First-principles data

When tetragonal Y3Fe2Hg (P4/mmm, no. 123) is calculated with HSE06 (remark: not the ground state; doubtful), the average volume per atom is 23.8 Å^3/atom.